Calculated properties

Mn2Co4InSn [R-3m] | r²SCAN | formation energy: -0.05 eV per atom
double perovskite Ca2MgIrO6 | r²SCAN | elastic constant (C11): 237 GPa | elastic constant (C12): 109 GPa | elastic constant (C13): 93.6 GPa | elastic constant (C22): 239 GPa | elastic constant (C23): 92.6 GPa | elastic constant (C33): 261 GPa
tetragonal MoSi2(001) on a perovskite CaSnO3(001) substrate | r2SCAN+rVV10 | shortest distance across: 1.61 Å | interface dipole: 0.798 eV
BiMgRuO6 [P-31c] | r²SCAN | rms displacement along one axis at 0 K (Bi): 0.030 Å | rms displacement along one axis at 0 K (Mg): 0.055 Å | rms displacement along one axis at 0 K (Ru): 0.031 Å | rms displacement along one axis at 0 K (O): 0.055 Å